DFT results

BaSiO₃ [I4₁/a, #88] by HSE -> unit cell volume 2226 Å³, number of atoms in the cell 160
LuAgPb [P6₃mc, #186] by r²SCAN -> volume of the unit cell 143.3 Å³, number of atoms in the cell 6
InH₃O₃ [P6₃/m, #176] by SevenNet-l3i5+D3(BJ) (machine-learned potential) -> unit-cell volume (14 atoms) 131.4 Å³
CsAgCdSe₂ [Cmme, #67] by SevenNet-0 (machine-learned potential) -> cell volume (Z = 4) 667.2 Å³
BeInAlTe₄ [I4̄, #82] by r²SCAN -> cell volume 432.0 Å³, number of formula units Z 2, volume per atom 30.86 Å³
LiNbNCl [P-6m2] by GGA-PBEsol -> unit cell volume (8 atoms) 105.7 Å³
RbMg4As3 [P4/mmm] by r²SCAN -> conventional cell volume (Z = 1) 209.2 Å³
1T-TaS₂ by r2SCAN+D4 -> unit-cell volume (Z = 1) 59.28 Å³
WPt₄ [I4/m, #87] by PET-MAD-S 1.6 (machine-learned potential) -> volume of the conventional unit cell 152.5 Å³, number of formula units Z 2
Be [P6₃/mmc, #194] by GGA-PBEsol -> volume of the unit cell 15.71 Å³, number of atoms in the cell 2, volume per atom 7.854 Å³
LaGeO₂(PO₄) [P2₁/c, #14] by r2SCAN+rVV10 -> unit cell volume (36 atoms) 479.5 Å³, volume per atom 13.32 Å³
Hf2RhAu3 [P4mm] by PET-MAD-S 1.6 (machine-learned potential) -> cell volume V (6 atoms) 106.7 Å³
EuAuBi [P6₃/mmc, #194] by r²SCAN -> conventional cell volume (6 atoms) 170.4 Å³, volume per atom 28.41 Å³
Hf₃GaGe₃SiTe [I4̄m2, #119] by r2SCAN+rVV10 -> unit cell volume (36 atoms) 679.0 Å³
In7NSb6 [R3m] by r²SCAN -> cell volume V (hexagonal axes) 1359 Å³, number of formula units Z 3
LiNi₂CrO₄ [Imma, #74] by r2SCAN+U -> unit-cell volume 282.9 Å³, number of atoms in the cell 32, volume per atom 8.840 Å³
ZrTiNbN₃ [Imm2, #44] by GGA-PBEsol -> volume of the unit cell (12 atoms) 126.6 Å³
TaP [Pnma, #62] by r²SCAN -> cell volume (8 atoms) 129.5 Å³
Ni2TiSiO6 [P21/c] by r2SCAN+U -> unit-cell volume (40 atoms) 418.8 Å³
SrRh₂As₂ [I4/mmm, #139] by GGA-PBEsol -> unit-cell volume (10 atoms) 192.5 Å³, volume per atom 19.25 Å³
ZnPbGeO4 [Pmc21] by DFT-LDA -> volume of the unit cell (Z = 2) 174.6 Å³
CaPd2Sb [R-3m] by PET-OMAD-S (machine-learned potential) -> unit-cell volume (hexagonal axes) 251.6 Å³, number of formula units Z 3, volume per atom 20.97 Å³
Ta₃ZrW₂ [P4/mmm, #123] by optB88-vdW -> conventional cell volume (Z = 1) 108.4 Å³
ZrMn₂ [P6₃/mmc, #194] by r²SCAN -> unit cell volume (Z = 4) 199.4 Å³